According to r2SCAN+rVV10, monoclinic C₆H₈Ag₅N₃O₁₁S₂ (C2/m) has a volume of the conventional unit cell of 1502 Å³ and a number of atoms in the cell of 140.
At the PW91 level, rhombohedral CdMgSSe (R3m) shows a volume of the conventional unit cell (hexagonal axes) of 314.9 Å³, a number of formula units Z of 3 and a volume per atom of 26.24 Å³.
According to Stillinger-Weber (force field), monoclinic Cd₄Hg₂S₃Te₃ (Cm) has a volume of the conventional unit cell of 698.3 Å³, a number of formula units Z of 2 and a volume per atom of 29.10 Å³.
At the B3LYP level, cubic RbOs₂O₆ (Fd-3m) shows a volume of the conventional unit cell of 1057 Å³ and a number of atoms in the cell of 72.
According to PET-MAD-S 1.6 (machine-learned potential), monoclinic Ag₂In₂S₃Se (C2) has a volume of the conventional unit cell of 405.6 Å³, a number of atoms in the cell of 16 and a volume per atom of 25.35 Å³.
At the PET-OMat-S (machine-learned potential) level, PbSn3Se3S (Amm2) shows a volume of the conventional unit cell (16 atoms) of 444.7 Å³.
At the DFT (r2SCAN) level, triclinic K₃TcO₂(CN)₄ (P-1) shows a volume of the conventional unit cell of 268.0 Å³ and a number of atoms in the cell of 14.
At the DFT (r2SCAN) level, monoclinic BaFeN₃ (C2/m) shows a volume of the conventional unit cell of 376.2 Å³ and a number of atoms in the cell of 20.
At the PET-OMat-S (machine-learned potential) level, tetragonal Ta₅WCo₄ (P4/mmm) shows a volume of the conventional unit cell of 151.0 Å³ and a number of formula units Z of 1.
According to DFT (r2SCAN), BaMnO4 (Pnma) has a volume of the conventional unit cell (24 atoms) of 364.3 Å³.
At the DFT (r2SCAN) level, orthorhombic TaRhPd (Cmcm) shows a volume of the conventional unit cell (Z = 4) of 184.7 Å³ and a volume per atom of 15.39 Å³.
According to Stillinger-Weber (force field), rhombohedral CdZn₄Se₂Te₃ (R3m) has a volume of the conventional unit cell (hexagonal axes) of 812.0 Å³ and a number of formula units Z of 3.
At the MACE-MPA-0+D3(BJ) (machine-learned potential) level, monoclinic HfZr₂S₆ (C2/m) shows a volume of the conventional unit cell (18 atoms) of 394.0 Å³ and a volume per atom of 21.89 Å³.
According to DFT (r2SCAN), trigonal BaPtTeS₆ (P312) has a volume of the conventional unit cell (9 atoms) of 238.8 Å³ and a volume per atom of 26.54 Å³.
At the DFT (r2SCAN) level, trigonal LaCeNi₂P₂ (P-3m1) shows a volume of the conventional unit cell of 111.1 Å³ and a number of formula units Z of 1.
According to M06-SX, Hf2Ni4ZnAl (P-3m1) has a volume of the conventional unit cell (8 atoms) of 112.6 Å³ and a volume per atom of 14.08 Å³.
At the N12 level, NaAgAl2S4 (I-4) shows a volume of the conventional unit cell (16 atoms) of 341.4 Å³.
According to PET-OMAD-S (machine-learned potential), orthorhombic NbInGa (Cmcm) has a volume of the conventional unit cell of 216.4 Å³ and a number of formula units Z of 4.
According to DFT (r2SCAN), CuAlSn2 (C2) has a volume of the conventional unit cell (Z = 40) of 3899 Å³.
According to DFT (r2SCAN), monoclinic Sr₂Y₂Au₂SeS₅ (Pm) has a volume of the conventional unit cell of 290.1 Å³ and a number of formula units Z of 1.
According to DFT (r2SCAN), CaBeH4 (I41/a) has a volume of the conventional unit cell of 223.7 Å³ and a number of atoms in the cell of 24.
At the rMS-RPBEl level, orthorhombic Pt₂CuZn (Pmm2) shows a volume of the conventional unit cell of 55.37 Å³ and a number of atoms in the cell of 4.
At the DFT (r2SCAN) level, tetragonal PrRhSi (P4/nmm) shows a volume of the conventional unit cell (6 atoms) of 127.4 Å³.
At the PET-OMat-S (machine-learned potential) level, monoclinic Zr₂GeSi₃ (C2) shows a volume of the conventional unit cell of 205.9 Å³ and a number of formula units Z of 2.